Computed values

| Crystal | Space group | Theory | Result |
|---|---|---|---|
| C10H22Br2N2 | C2/c, No. 15 | r2SCAN+rVV10 | convex hull distance ΔE_hull 85 meV/atom; crystal binding energy relative to isolated atoms 4.16 eV per atom; density 1.67 g/cm³ |
| Cs2PdH2 | Pnnm, No. 58 | r2SCAN+rVV10 | convex hull distance ΔE_hull 26 meV/atom; crystal binding energy relative to isolated atoms 2.43 eV per atom; density 4.07 g/cm³ |
| K2Zn4Mn2Si4O15 | Imm2, No. 44 | r2SCAN+U | convex hull distance ΔE_hull 10 meV/atom; density 3.60 g/cm³ |
| RbTaV2O8 | Pnma, No. 62 | DFT-r2SCAN | convex hull distance ΔE_hull 0.0 meV/atom; crystal binding energy relative to isolated atoms 6.13 eV per atom; density 4.35 g/cm³; SOC-corrected formation energy -2.730 eV per atom |
| KAgIBr6 | P1, No. 1 | r2SCAN+rVV10 | convex hull distance ΔE_hull 45 meV/atom; crystal binding energy relative to isolated atoms 2.14 eV per atom; density 4.31 g/cm³; SOC-corrected formation energy -0.536 eV per atom |
| melilite-type Eu2MnSi2O7 | - | r2SCAN+U | convex hull distance ΔE_hull 0.0 meV/atom; density 5.15 g/cm³ |
| Cd5Ga2Se8 | I-4m2, No. 119 | r2SCAN+rVV10 | convex hull distance ΔE_hull 25 meV/atom; crystal binding energy relative to isolated atoms 2.99 eV per atom; density 5.48 g/cm³ |
| NaAg2AcF8 | I422, No. 97 | DFT-r2SCAN | convex hull distance ΔE_hull 27 meV/atom; crystal binding energy relative to isolated atoms 4.11 eV per atom; density 5.64 g/cm³; SOC-corrected formation energy -2.660 eV per atom |